Calculated properties

formula  symmetry  theory  result
Bi2Mg4O9  P-3c1  r²SCAN  S_vib at 50 K 12 J/(mol K); S_vib at 100 K 51 J/(mol K); S_vib at 200 K 158 J/(mol K); S_vib at 298 K 260 J/(mol K); S_vib at 600 K 484 J/(mol K); S_vib at 1000 K 668 J/(mol K)
TaMoIr2  Cmmm  PET-OMAD-S (machine-learned potential)  lowest optical-branch frequency at the BZ center (negative for an imaginary mode) 103.4 cm^-1; direction-averaged CLTE at 300 K 6.880 ×10⁻⁶ K⁻¹; Grüneisen coefficient at a temperature of 300 K 2.370; isobaric heat capacity Cp at T = 300 K 97.08 J/(mol K); entropy S at T = 298.15 K 143.04 J/(mol K)